Simulation summary

r2SCAN+U run on TaMoO5 (C2/c) finished: V/N = 12.1 Å³ per atom
r2SCAN run on CuPd4Se (C2/m) finished: mean bond length between the Cu site and its 14 nearest neighbours = 2.889 angstrom
r2SCAN run on La5PtIn2 (Pbam) finished: La 5d partial density of states at the Fermi level per eV per La atom = 1.06, La 4f partial density of states at the Fermi level per eV per La atom = 0.11, Pt 5d partial density of states at the Fermi level per eV per Pt atom = 0.15, In 5s partial density of states at the Fermi level per eV per In atom = 0.025, In 5p partial density of states at the Fermi level per eV per In atom = 0.75
r2SCAN shifted to the HSE06 gap run on AgTe2F11 (Ima2) finished: long-wavelength index of refraction = 1.52, high-frequency dielectric constant = 2.30, refractive index at a wavelength of 589 nm = 1.54, birefringence in the long-wavelength limit = 0.037, birefringence (λ = 589 nm) = 0.046, threshold energy for direct absorption of 1 per micrometer = 3.02 eV
r2SCAN+rVV10 with HSE06 band edges run on triclinic HfZrO4(001) [baddeleyite (001)] deposited on BaF2(111) finished: hole barrier from HfZrO4 into BaF2 = 2.30 eV, electron barrier from BaF2 into HfZrO4 = -1.17 eV
r2SCAN run on AlB2-type BaGa2 finished: superconducting gap Δ = 0.12 meV, relative spread of the superconducting gap = 49 %, London magnetic penetration depth = 83 nm, ξ = 450 nm, γ (with electron-phonon mass enhancement) = 6.5 mJ/(K² mol of formula units), N_↑(E_F) + N_↓(E_F) = 0.62 per eV per atom
r2SCAN+rVV10 run on rock salt MnTe (Fm-3m), T/K = 300 finished: frequency below which phonons contribute 50% of κ_L in 100 nm grains = 62 cm⁻¹, frequency below which phonons contribute 90% of κ_L in 100 nm grains = 105 cm⁻¹
r2SCAN+rVV10 run on C9H11BO4 (P-1) finished: formation energy relative to the convex hull = 231 meV atom⁻¹, cohesive energy (E_coh) = 4.94 eV/atom, mass per unit volume = 1.52 g/cm³
r2SCAN+rVV10 run on Bi3TeS2 (P-3m1), (0001) surface finished: surface energy γ = 0.15 J/m²
r2SCAN+rVV10 shifted to the HSE06 gap run on Ga2ZrBr6 (P21/c) finished: long-wavelength index of refraction = 2.26, high-frequency dielectric constant = 5.11, refractive index at a wavelength of 589 nm = 2.44, birefringence in the long-wavelength limit = 0.062, birefringence (λ = 589 nm) = 0.119, ν_d = 7.6
SevenNet-0 (machine-learned potential) run on LaYGeN2O2 (P3m1) finished: elastic stiffness c11 = 128.0 GPa, elastic stiffness c12 = 71.30 GPa, elastic stiffness c13 = 66.81 GPa, elastic stiffness c33 = 194.8 GPa, elastic stiffness c44 = -13.08 GPa
r2SCAN run on Sr4ZnO5 (Pca21) finished: magnetic moment per atom = 0.00 μB per atom
r2SCAN+rVV10 run on Bi2PoSe2 (R3m) finished: distance between the nearest bismuth and selenium atoms = 2.89 angstrom, distance between the nearest bismuth and polonium atoms = 3.09 angstrom
PBEsol run on rock salt BaO, -1% isotropic strain within the (001) plane finished: V/N = 20.7 Å³ per atom
r2SCAN+U run on LaCu3O4 (Pm-3n) finished: DOS(E_F) = 0.22 per eV per atom
HSE06 with spin–orbit coupling run on SrZrV2O8 (P-3m1), electrons finished: S (900 K, doping 1e+18 cm⁻³) = -747 uV/K, S (900 K, doping 1e+19 cm⁻³) = -549 uV/K, S (900 K, doping 1e+20 cm⁻³) = -352 uV/K, S (900 K, doping 1e+21 cm⁻³) = -168 uV/K